First-principles data

Task: estimate the r2SCAN result for AuPd2NiBa6 in R3, #146.
Answer: density of states at the Fermi energy 0.65 per eV per atom

Task: estimate the r2SCAN result for InRhSr2Ba in P4/mmm, #123.
Answer: density of states at the Fermi energy 0.62 per eV per atom

Q: What does r2SCAN give for Zn4Pd in Cmmm, #65?
A: The density of states at the Fermi energy is 0.24 per eV per atom.

Q: What does r2SCAN give for Ti6NiC4 in Cmcm?
A: The density of states at the Fermi energy is 0.31 per eV per atom.

Q: What does r2SCAN give for CrMoW4 in P4/mmm, #123?
A: The density of states at the Fermi energy is 0.50 per eV per atom.

Q: What does r2SCAN give for CaNiIn in Pnma?
A: The density of states at the Fermi energy is 0.55 per eV per atom.

Task: estimate the r2SCAN result for V2Cr3Ge in P63/mmc.
Answer: density of states at the Fermi energy 0.37 per eV per atom

Q: What does r2SCAN give for AlMg3 in I4/mmm, #139?
A: The density of states at the Fermi energy is 0.38 per eV per atom.

Q: What does r2SCAN give for In3Sc7N2 in Cmmm, #65?
A: The density of states at the Fermi energy is 0.47 per eV per atom.

Task: estimate the r2SCAN result for WCrAl in P3m1.
Answer: density of states at the Fermi energy 0.087 per eV per atom

Q: What does r2SCAN give for Al12Pt6Sr in R-3m, #166?
A: The density of states at the Fermi energy is 0.12 per eV per atom.

Task: estimate the r2SCAN result for Sn4AuRh2 in R-3m, #166.
Answer: density of states at the Fermi energy 0.38 per eV per atom

Q: What does r2SCAN give for Mg9Pd11Ga4 in Cmmm?
A: The density of states at the Fermi energy is 0.28 per eV per atom.

Q: What does r2SCAN give for Al3Ir2Ba in Cmcm, #63?
A: The density of states at the Fermi energy is 0.45 per eV per atom.

Q: What does r2SCAN give for L10 IrTi?
A: The density of states at the Fermi energy is 0.93 per eV per atom.

Task: estimate the r2SCAN result for Sn3Rh9Y3Ge2 in P-62m, #189.
Answer: density of states at the Fermi energy 0.19 per eV per atom

Q: What does r2SCAN give for CoFeTi2 in P4/mmm, #123?
A: The density of states at the Fermi energy is 0.43 per eV per atom.

Task: estimate the r2SCAN result for V3W3Al2 in R32.
Answer: density of states at the Fermi energy 0.81 per eV per atom

Task: estimate the r2SCAN+rVV10 result for Sn4BiTe7 in P-3m1, #164.
Answer: density of states at the Fermi energy 0.37 per eV per atom

Task: estimate the r2SCAN result for Ti2Si3 in Fmmm.
Answer: density of states at the Fermi energy 0.21 per eV per atom

Task: estimate the r2SCAN result for Cu2PtSc3 in P-3m1, #164.
Answer: density of states at the Fermi energy 0.61 per eV per atom

Q: What does r2SCAN+rVV10 give for RhAc2Cl in R-3m, #166?
A: The density of states at the Fermi energy is 0.19 per eV per atom.

Q: What does r2SCAN give for Co2ScGe2 in I4/mmm, #139?
A: The density of states at the Fermi energy is 0.41 per eV per atom.

Q: What does r2SCAN give for In5Rh6Sc in Cmmm, #65?
A: The density of states at the Fermi energy is 0.36 per eV per atom.

Task: estimate the r2SCAN result for YZr in Pmmn.
Answer: density of states at the Fermi energy 1.11 per eV per atom

Task: estimate the r2SCAN result for SrCa2Au6 in Immm.
Answer: density of states at the Fermi energy 0.29 per eV per atom

Q: What does r2SCAN+rVV10 give for Rb2Pt2Cd in R-3m?
A: The density of states at the Fermi energy is 0.53 per eV per atom.

Q: What does r2SCAN give for WNbTa2 in P4/mmm, #123?
A: The density of states at the Fermi energy is 1.04 per eV per atom.

Task: estimate the r2SCAN result for Mn7B3 in P63mc, #186.
Answer: density of states at the Fermi energy 0.52 per eV per atom

Q: What does r2SCAN give for Li8HgAl2 in R-3m?
A: The density of states at the Fermi energy is 0.37 per eV per atom.

Q: What does r2SCAN give for In4AuPd3Ba2 in P-4m2, #115?
A: The density of states at the Fermi energy is 0.53 per eV per atom.

Q: What does r2SCAN give for Ir2CuInB in P4/mmm?
A: The density of states at the Fermi energy is 0.18 per eV per atom.